Computed values

trigonal cesium hafnium fluoride Cs$_2$HfF$_6$ (P-3m1), Al-for-Hf substitution by r2SCAN with HSE06 band edges (remark: further charges may be stable) → unpaired-electron count n$_{unp}$ at a net charge of 0 1, unpaired-electron count n$_{unp}$ at a net charge of -1 0.00
triclinic C$_{11}$H$_{21}$O$_2$P (P-1) by r2SCAN+rVV10 shifted to the HSE06 gap → refractive index n (λ → ∞) 1.63, high-frequency dielectric constant ε$_∞$ 2.67, refractive index n (λ = 589 nm) 1.65, birefringence in the long-wavelength limit 0.119, birefringence value (Δn) at λ = 589 nm 0.133, Abbe's number 46